Calculated properties

| Formula | Symmetry | Case | Method | Remark | Be binding energy (one added atom) [eV] |
|---|---|---|---|---|---|
| CdZnTe2 | I-42d | interstitial Be | r2SCAN+rVV10 | with the framework broken | -2.55 |